At the DFT-PBEsol level, tetragonal BeZrSi [I4_1md, #109] shows a phonon-limited resistivity at 300 K along the best direction of 12.88 μΩ cm, a ratio of the highest to the lowest resistivity by direction of 1.00, a phonon-limited resistivity at 77 K by Ziman's formula of 1.09 μΩ cm, a rise of the phonon-limited resistivity with temperature at 300 K of 0.43 % per K, a Drude lifetime of the electrons at 300 K of 90.8 fs and a plasma energy in PBEsol of 2.04 eV.
According to DFT-PBEsol, tetragonal ThGeSe [I4/mmm, #139] has a phonon-limited resistivity at 300 K along the best direction of 20.73 μΩ cm, a ratio of the highest to the lowest resistivity by direction of 4.47, a phonon-limited resistivity at 77 K by Ziman's formula of 5.81 μΩ cm, a rise of the phonon-limited resistivity with temperature at 300 K of 0.34 % per K, a Drude lifetime of the electrons at 300 K of 10.7 fs and a plasma energy in PBEsol of 4.04 eV.